| compound | symmetry | case | method | result |
|---|---|---|---|---|
| cadmium mercury selenide (Cd2HgSe3) | Cc, No. 9 | (001) in-plane biaxial strain of +1.5% | r2SCAN | cell length a 7.644 angstrom; b-axis length 13.24 angstrom; cell length c 7.459 angstrom; mass density 6.203 g/cm3; mean NN distance 2.667 angstrom; minimum distance from Hg to its nearest neighbors 2.686 angstrom |
| rubidium silver fluoride (Rb4Ag3F10) | I4/mmm, No. 139 | - | r2SCAN | magnetic moment 0.04 μ_B/atom |
| beryllium cadmium zinc telluride (Be2CdZn3Te6) | P3m1, No. 156 | - | PET-OMat-S (machine-learned potential) | enthalpy of formation -0.39 eV per atom |
| manganese gallium molybdenum oxide (MnGa2MoO6) | C2/c, No. 15 | - | r2SCAN+U | max. atomic-sphere spin moment ms 4.23 μB |
| sodium silver iron sulfide (NaAgFe2S4) | Pc, No. 7 | - | r2SCAN | theoretical band gap Eg 1.06 eV |
| CuGeAsSe | R3m, No. 160 | - | r2SCAN | % change in a per 1% change in cell volume 0.35; Δc/c0 in percent at a ΔV/V0 of 1% 0.29 |
| calcium chromium selenide (CaCr2Se4) | P2/m, No. 10 | T = 300 K | r2SCAN | median group velocity of heat-carrying phonons along the direction of highest thermal conductivity 1.8 km s⁻¹; median relaxation time τ of the heat carriers in the direction of maximum thermal conductivity 11 ps |
| barium ruthenium fluoride (Ba2RuF8) | C2/m, No. 12 | - | r2SCAN and HSE06 | strongest IR peak position 623 cm^-1; band strength A of the most intense IR absorption 666 km/mol; total IR intensity 2963 km/mol; wavenumber of the highest-lying longitudinal polar phonon 687 cm^-1 |